Calculated properties

## FeB-type TiB
r2SCAN meta-GGA results
vib. entropy (50 K): 0.2 J/(mol K)
vib. entropy (100 K): 3.2 J/(mol K)
vib. entropy (200 K): 14.8 J/(mol K)
vib. entropy (298 K): 26.8 J/(mol K)
vib. entropy (600 K): 55.4 J/(mol K)
vib. entropy (1000 K): 79.4 J/(mol K)
observed: standard entropy 30 J/(mol K) (298 K)

## NiAs-type NiBi in P6₃/mmc
r2SCAN meta-GGA results
vib. entropy (50 K): 12.4 J/(mol K)
vib. entropy (100 K): 34.2 J/(mol K)
vib. entropy (200 K): 64.2 J/(mol K)
vib. entropy (298 K): 83.4 J/(mol K)
vib. entropy (600 K): 117.6 J/(mol K)
vib. entropy (1000 K): 143.0 J/(mol K)
observed: standard entropy 88.3 J/(mol K) (hexagonal, 298 K)

## EuIrP in P213
r2SCAN meta-GGA results
vib. entropy (50 K): 15.9 J/(mol K)
vib. entropy (100 K): 42.3 J/(mol K)
vib. entropy (200 K): 80.7 J/(mol K)
vib. entropy (298 K): 106.8 J/(mol K)
vib. entropy (600 K): 156.6 J/(mol K)
vib. entropy (1000 K): 194.4 J/(mol K)

## Bi₂Te₃ in R3m
r2SCAN+rVV10 results
vib. entropy (50 K): 57.0 J/(mol K)
vib. entropy (100 K): 124.0 J/(mol K)
vib. entropy (200 K): 205.0 J/(mol K)
vib. entropy (298 K): 253.5 J/(mol K)
vib. entropy (600 K): 340.0 J/(mol K)
vib. entropy (1000 K): 403.5 J/(mol K)
observed: Bi2Te3 (R-3m): standard entropy 260.9 J/(mol K) (298 K)

## YAgTeS in R-3m
r2SCAN+rVV10 results
vib. entropy (50 K): 28.4 J/(mol K)
vib. entropy (100 K): 69.2 J/(mol K)
vib. entropy (200 K): 126.0 J/(mol K)
vib. entropy (298 K): 163.2 J/(mol K)
vib. entropy (600 K): 231.2 J/(mol K)
vib. entropy (1000 K): 281.6 J/(mol K)

## rock-salt CdS
r2SCAN meta-GGA results
vib. entropy (50 K): 10.4 J/(mol K)
vib. entropy (100 K): 29.4 J/(mol K)
vib. entropy (200 K): 57.8 J/(mol K)
vib. entropy (298 K): 76.4 J/(mol K)
vib. entropy (600 K): 110.4 J/(mol K)
vib. entropy (1000 K): 135.6 J/(mol K)
observed: CdS (wurtzite, P63mc): standard entropy 71 J/(mol K) (298 K)

## Sc₂Mo₃O₁₂ in Pbcn
r2SCAN meta-GGA results
vib. entropy (50 K): 42 J/(mol K)
vib. entropy (100 K): 117 J/(mol K)
vib. entropy (200 K): 262 J/(mol K)
vib. entropy (298 K): 377 J/(mol K)
vib. entropy (600 K): 622 J/(mol K)
vib. entropy (1000 K): 826 J/(mol K)

## RuTa₂O₇F in Cmmm
r2SCAN meta-GGA results
vib. entropy (50 K): 11 J/(mol K)
vib. entropy (100 K): 46 J/(mol K)
vib. entropy (200 K): 130 J/(mol K)
vib. entropy (298 K): 204 J/(mol K)
vib. entropy (600 K): 365 J/(mol K)
vib. entropy (1000 K): 498 J/(mol K)